Calculated properties

Calculations on Cs4RbNaBi2 (space group P-6m2, #187) with r²SCAN+rVV10 yield a principal component of the electric field gradient at the rubidium site of 9.39 ×10²¹ V/m², an EFG asymmetry parameter η at the Rb site of 0.00, a Rb NQCC (absolute value) of 30.3 MHz, a highest zero-field quadrupole resonance frequency of the Rb nuclei of 15.1 MHz, a principal component of the electric field gradient at the sodium site of 1.30 ×10²¹ V/m² and an EFG asymmetry parameter η at the Na site of 0.00.